Computed values

compound  space group  method  result
GeSi7C8  Cm, no. 8  SevenNet-0 (machine-learned potential)  conventional cell volume 342.6 Å³; number of formula units Z 2
Na2ScSbS4  P2/m, no. 10  LDA  conventional cell volume 162.7 Å³; number of formula units Z 1
Ti5Ir3Ga2  P3m1, no. 156  r²SCAN  conventional cell volume (Z = 1) 155.4 Å³
CdAl4As2P2S  Pm  r²SCAN  conventional cell volume (Z = 2) 444.5 Å³; volume per atom 22.22 Å³